{"compound": "Pd6As", "space_group": "P4/mmm, tetragonal", "method": "r2SCAN, at 300 K with vibrations", "mean atomic volume at T = 300 K (r²SCAN, lattice vibrations included) [Å^3/atom]": 15.80}
{"compound": "RaAc2O4", "space_group": "Fd-3m, cubic", "method": "r2SCAN, at 300 K with vibrations", "mean atomic volume at T = 300 K (r²SCAN, lattice vibrations included) [Å^3/atom]": 23.21}